First-principles data

Compound & Space group & Method & Average plasma frequency [eV] \\
\hline
Sc3SiN & Cmcm & r2SCAN, from the Fermi surface & 3.43 \\